First-principles data

When the hexagonal Co3Si (30-31) surface in P63/mmc (no spin) is calculated with PBEsol, the vacuum work function is 4.97 eV.